Calculated properties

| Formula | Symmetry | Functional | Result |
|---|---|---|---|
| bütschliite K2Ca(CO3)2 | - | rev-vdW-DF2 | unit-cell volume (hexagonal axes, 33 atoms) 451.4 Å³; volume per atom 13.68 Å³ |
| monoclinic Hg4Se3S | Cm | DFT (PBEsol) | volume of the unit cell 447.3 Å³; number of formula units Z 2; volume per atom 27.96 Å³ |
| rhombohedral Al7P2As3Sb2 | R3m | PET-MAD-S 1.6 (machine-learned potential) | unit-cell volume (hexagonal axes) 1007 Å³; number of atoms in the cell 42 |
| monoclinic Pb3P2O8 | C2 | DFT (PBEsol) | unit cell volume (26 atoms) 363.6 Å³ |
| trigonal Er2Hg3Ga | P3m1 | r2SCAN meta-GGA | cell volume V (6 atoms) 137.0 Å³ |
| cubic Y27PN26 | Fm-3m | r2SCANh | unit-cell volume (216 atoms) 3221 Å³ |
| delta-gallium oxide | - | HSE06 hybrid DFT | conventional cell volume 794.1 Å³; number of atoms in the cell 80; volume per atom 9.926 Å³ |
| K2Mo2O7 | P-1 | revPBE+D3 | cell volume (Z = 2) 363.0 Å³ |
| cubic Fr2NaAlF6 | Fm-3m | r2SCAN meta-GGA | cell volume V 673.3 Å³; number of atoms in the cell 40 |
| hexagonal AlB3P4 | P-6m2 | PET-OMat-S+D3(BJ) (machine-learned potential) | cell volume 145.2 Å³; number of formula units Z 1 |
| RbLiSO | P3m1 | DFT (PBE) | conventional cell volume (Z = 2) 187.5 Å³; volume per atom 23.44 Å³ |
| W | Pm-3n | SG4 | conventional cell volume 128.0 Å³; number of atoms in the cell 8; volume per atom 16.00 Å³ |